compound & method & remark & result \\
\hline
ZrSe2 on PtSe2 & r2SCAN+rVV10 & - & interfacial binding energy (E$_b$) 14.78 meV Å⁻²; d$_{interlayer}$ 3.401 angstrom; potential step due to the interface dipole 0.068 eV \\
bilayer with bismuth triiodide on top of PtSTe & r2SCAN+rVV10 & - & interfacial binding energy (E$_b$) 11.03 meV Å⁻²; d$_{interlayer}$ 3.848 angstrom; potential step due to the interface dipole 0.008 eV \\
HfNI on WS2 & r2SCAN+rVV10 & - & interfacial binding energy (E$_b$) 16.8 meV Å⁻²; d$_{interlayer}$ 3.56 angstrom; potential step due to the interface dipole -0.0888 eV \\
bilayer with platinum ditelluride on top of Mo$_{0.75}$W$_{0.25}$Se$_2$ & r2SCAN+rVV10 & - & interfacial binding energy (E$_b$) 15.86 meV Å⁻²; d$_{interlayer}$ 3.644 angstrom; potential step due to the interface dipole 0.005 eV \\
bilayer with molybdenum ditelluride on top of molybdenum trioxide & r2SCAN+rVV10 & unreliable, as it has next to no gap & interfacial binding energy (E$_b$) 14.15 meV Å⁻² \\
Mg(OH)2 on PtSeS & r2SCAN+rVV10 & - & interfacial binding energy (E$_b$) 13.8 meV Å⁻²; d$_{interlayer}$ 2.35 angstrom \\
bilayer with germanium monosulfide on top of gallium(II) sulfide & r2SCAN+rVV10 & - & interfacial binding energy (E$_b$) 15.37 meV Å⁻²; d$_{interlayer}$ 3.321 angstrom; potential step due to the interface dipole 0.079 eV \\
MoS2 on BiI3 & r2SCAN+rVV10 & - & interfacial binding energy (E$_b$) 12.44 meV Å⁻²; d$_{interlayer}$ 3.55 angstrom; potential step due to the interface dipole 0.075 eV \\
bilayer with tungsten sulfoselenide on top of In2Se3-tet & r2SCAN+rVV10 & - & interfacial binding energy (E$_b$) 14.7 meV Å⁻²; d$_{interlayer}$ 3.45 angstrom; potential step due to the interface dipole 0.0206 eV \\
PdS2 on SnSe2 & r2SCAN+rVV10 & - & interfacial binding energy (E$_b$) 14.16 meV Å⁻²; d$_{interlayer}$ 3.314 angstrom; potential step due to the interface dipole -0.01 eV \\
bilayer with platinum disulfide on top of platinum diselenide & r2SCAN+rVV10 & - & interfacial binding energy (E$_b$) 14.87 meV Å⁻²; d$_{interlayer}$ 3.365 angstrom; potential step due to the interface dipole 0.059 eV \\
PtTe2 on WS2 & r2SCAN+rVV10 & - & interfacial binding energy (E$_b$) 15.9 meV Å⁻²; d$_{interlayer}$ 3.60 angstrom; potential step due to the interface dipole -0.0335 eV \\
GaS on Mo0.75W0.25Se2 & r2SCAN+rVV10 & - & interfacial binding energy (E$_b$) 14.7 meV Å⁻²; d$_{interlayer}$ 3.52 angstrom; potential step due to the interface dipole -0.0345 eV \\
bilayer with platinum dioxide on top of hafnium triselenide & r2SCAN+rVV10 & - & interfacial binding energy (E$_b$) 17.2 meV Å⁻²; d$_{interlayer}$ 3.02 angstrom; potential step due to the interface dipole 0.258 eV \\
bilayer with PtSTe on top of Mo$_{0.25}$W$_{0.75}$S$_2$ & r2SCAN+rVV10 & - & interfacial binding energy (E$_b$) 16.12 meV Å⁻²; d$_{interlayer}$ 3.657 angstrom; potential step due to the interface dipole -0.096 eV \\
SnS on PtTeS & r2SCAN+rVV10 & unreliable, as it has next to no gap & interfacial binding energy (E$_b$) 22.56 meV Å⁻²; d$_{interlayer}$ 3.015 angstrom; potential step due to the interface dipole -0.788 eV \\